Simulation summary

Within DFT (PBEsol), UPdAs2 (P4/nmm, no. 129) is found to have a current-weighted electron mean free path at 300 K of 6.9 nm and a conductivity spin polarization (σ_maj − σ_min)/(σ_maj + σ_min) of -51 %.
Within DFT (PBEsol), CaMn2Ge2 (I4/mmm, no. 139) is found to have a current-weighted electron mean free path at 300 K of 3.5 nm and an absolute spin polarisation of the current of 0.0 %.